DFT results

When NaGaTe2 (I4/mcm) is calculated with r2SCAN+rVV10, the density is 5.10 g/cm³, the energy above the lowest-energy combination of other phases is -3 meV atom⁻¹ and the energy of cohesion is 3.00 eV atom⁻¹.

We ran r2SCAN meta-GGA on PbGe3Si8 (P3m1) and found that its density is 4.068 g/cm³, its avg. NN distance rNN is 2.399 Å, its lattice constant a is 3.960 Å, its unit-cell parameter c is 19.53 Å and its mean bond length between the Pb site and its 4 nearest neighbours is 2.578 Å.

We ran r2SCAN+rVV10 on RhYSe3 (#62) (spin-paired calculation) and found that its density is 6.92 g/cm³ and its energy of cohesion is 4.98 eV atom⁻¹.

When KBiS (P-3m1) is calculated with optB86b-vdW, the density is 4.23 g/cm³, the energy above the lowest-energy combination of other phases is 164 meV atom⁻¹ and the density of states at the Fermi energy is 0.01 per eV per atom.

When TaMoC (P4/nmm) (no spin) is calculated with r2SCAN meta-GGA, the density is 12.44 g/cm³, the energy of cohesion is 7.53 eV atom⁻¹ and the density of states at the Fermi energy is 0.558 per eV per atom.

We ran r2SCAN+rVV10 on amorphous La63Si28Hf9 oxide (remark: a learned potential made the glass) and found that its density is 5.632 g/cm³, its Young's modulus (Y) is 81.590 GPa, its cation coordination number (mean) is 6.096, its average bond distance is 2.305 Å and its energy of formation is -3.577 eV atom⁻¹.

When glassy Al0.46Si0.34La0.2O1.67 is calculated with a learned potential, the density is 3.474 g/cm³, the atomic number density is 73.064 atoms/nm³ and the mean coordination number (CN) of cations is 4.756.

We ran r2SCAN meta-GGA on Li2O2 (P42/mnm) (remark: elastically unstable) and found that its density is 1.98 g/cm³. Experiment gives Li2O2 (hexagonal, P63/mmc) a density of 2.31 g/cm³ (298 K).

We ran HSE06+D3 on mercury telluride (HgTe) (#216) and found that its density is 8.13 g/cm³ and its energy above the lowest-energy combination of other phases is -195 meV atom⁻¹. In the lab, HgTe (F-43m) shows a density of 8.17 g/cm³.

We ran r2SCAN+rVV10 on ordered Mg0.8Hg0.2Se (#119) and found that its density is 4.33 g/cm³, its energy above the lowest-energy combination of other phases is 27 meV atom⁻¹ and its energy of cohesion is 3.35 eV atom⁻¹.

We ran r2SCAN+rVV10 on glassy Ta0.54Si0.1Te0.36O2.27 (remark: a learned potential made the glass) and found that its density is 6.32 g/cm³.

We ran r2SCAN+U on MnCoYO5 (#2) and found that its density is 5.05 g/cm³.

When Ag16Mg7CdGe8O32 (I-4) is calculated with r2SCAN meta-GGA, the density is 5.79 g/cm³, the energy above the lowest-energy combination of other phases is 47 meV atom⁻¹ and the energy of cohesion is 4.23 eV atom⁻¹.

When Sr2PrInTe5 (Cmc21) is calculated with r2SCAN+rVV10, the density is 5.66 g/cm³ and the energy above the lowest-energy combination of other phases is 29 meV atom⁻¹.

When ThPaZr2Sb2 (I4mm) is calculated with r2SCAN meta-GGA, the density is 9.32 g/cm³, the energy above the lowest-energy combination of other phases is 111 meV atom⁻¹, the energy of cohesion is 5.43 eV atom⁻¹ and the density of states at the Fermi energy is 1.05 per eV per atom.

We ran r2SCAN meta-GGA on AuPt2Zr2YSb4 (#9) and found that its density is 10.11 g/cm³, its energy above the lowest-energy combination of other phases is 84 meV atom⁻¹ and its energy of cohesion is 4.92 eV atom⁻¹.

We ran r2SCAN meta-GGA on PtNb (#10) and found that its density is 14.77 g/cm³, its avg. NN distance rNN is 2.796 Å, its lattice constant a is 5.006 Å, its lattice constant b is 2.796 Å, its unit-cell parameter c is 7.097 Å and its β (conventional cell) is 102.0 °.

When glassy Hf0.51La0.49O1.755 is calculated with r2SCAN+rVV10 (remark: a learned potential made the glass), the density is 7.755 g/cm³, the Young's modulus (Y) is 105.022 GPa, the cation coordination number (mean) is 6.577, the average bond distance is 2.310 Å and the energy of formation is -3.766 eV atom⁻¹.

We ran r2SCAN meta-GGA on Ga2ZnSrS5 (#19) and found that its density is 3.57 g/cm³, its energy above the lowest-energy combination of other phases is 62 meV atom⁻¹ and its energy of cohesion is 3.86 eV atom⁻¹.

When β-germanium disulfide is calculated with r2SCAN+rVV10, the density is 2.93 g/cm³, the energy above the lowest-energy combination of other phases is 8 meV atom⁻¹ and the energy of cohesion is 3.80 eV atom⁻¹. When it is measured, the density is 2.935 g/cm³ (α (high-temperature form)). When GeS2 (phase not stated) is measured, the cohesive energy is 3.63 eV per atom (heats of formation).

We ran r2SCAN meta-GGA on ordered Mg1.5Cd0.5Ag (#123) and found that its density is 5.889 g/cm³, its avg. NN distance rNN is 2.877 Å, its lattice constant a is 3.294 Å, its unit-cell parameter c is 10.42 Å and its mean bond length between the Cd site and its 8 nearest neighbours is 3.025 Å.

We ran r2SCAN meta-GGA on BiAg2O3 (#52) and found that its density is 8.57 g/cm³.

We ran r2SCAN meta-GGA on Cr4MoV3 (#47) and found that its density is 7.30 g/cm³.

When Ir2Ba3O9 (#194) is calculated with r2SCAN meta-GGA, the density is 7.65 g/cm³, the energy above the lowest-energy combination of other phases is -28 meV atom⁻¹ and the energy of cohesion is 5.19 eV atom⁻¹.

We ran r2SCAN+rVV10 on glassy Si0.7Y0.16B0.14O1.85 (remark: a learned potential made the glass) and found that its density is 2.673 g/cm³, its Young's modulus (Y) is 58.359 GPa, its cation coordination number (mean) is 4.155, its average bond distance is 1.748 Å and its energy of formation is -3.039 eV atom⁻¹.

When SnInCo (#125) (SL with (m, n) = (2, 2)) is calculated with DFT (PBEsol), the density is 9.025 g/cm³, the avg. NN distance rNN is 2.663 Å, the lattice constant a is 6.255 Å, the unit-cell parameter c is 11.00 Å, the mean Sn–neighbor distance (15 nearest neighbors) is 3.128 Å and the mean In–neighbor distance (15 nearest neighbors) is 3.169 Å.

When glassy Zr0.55Ta0.11N0.34 is calculated with r2SCAN meta-GGA (remark: a learned potential made the glass), the density is 7.661 g/cm³, the mean coordination number is 10.33, the average bond distance is 2.833 Å and the energy of formation is -1.026 eV atom⁻¹.

When ZnCN2 (I-42d) is calculated with r2SCAN+rVV10, the density is 3.42 g/cm³, the energy above the lowest-energy combination of other phases is -122 meV atom⁻¹ and the energy of cohesion is 4.90 eV atom⁻¹.

We ran r2SCAN meta-GGA on ZnRhMg4 (#97) and found that its density is 3.98 g/cm³, its energy of cohesion is 2.59 eV atom⁻¹ and its density of states at the Fermi energy is 0.535 per eV per atom.

We ran r2SCAN meta-GGA on Al5Fe6Ge (#10) and found that its density is 5.85 g/cm³.

We ran r2SCAN meta-GGA on Cu4Dy4K2S9 (#12) and found that its density is 5.26 g/cm³ and its energy above the lowest-energy combination of other phases is 2 meV atom⁻¹.

When amorphous In9Se91 is calculated with r2SCAN+rVV10, the density is 4.488 g/cm³, the Young's modulus (Y) is 14.268 GPa, the mean coordination number is 2.308 and the average bond distance is 2.461 Å.